Task: estimate the MS-B86bl result for Sr2ZrFeO6 (Fm-3m) (remark: doubtful).
Answer: unit-cell volume 500.4 Å³, number of atoms in the cell 40 and volume per atom 12.51 Å³

Q: What does HSE06 hybrid DFT give for SrGeCl6 (Fm-3m)?
A: The unit cell volume is 1114 Å³, the number of atoms in the cell is 32 and the volume per atom is 34.80 Å³.

Q: What does GFN1-xTB (tight binding) give for GaAl2P2As (Imm2)?
A: The unit-cell volume (12 atoms) is 262.9 Å³.

Task: estimate the r2SCAN meta-GGA result for AlOF (aluminum oxyfluoride) (Pmn21).
Answer: cell volume V (6 atoms) 56.10 Å³

Q: What does r2SCAN meta-GGA give for In2Al4As3Sb3 (P3m1)?
A: The unit cell volume (Z = 1) is 335.3 Å³.

Q: What does DFT (PBE) give for HfTi2C3 (I4/mmm)?
A: The volume of the conventional unit cell is 132.8 Å³ and the number of atoms in the cell is 12.

Q: What does HSE06 hybrid DFT give for Sr3FeBi2O9 (P-3m1)?
A: The unit cell volume (Z = 1) is 211.7 Å³.

Task: estimate the DFT (PBEsol) result for NaZnIrH6 (F-43m).
Answer: volume of the conventional unit cell 295.8 Å³ and number of formula units Z 4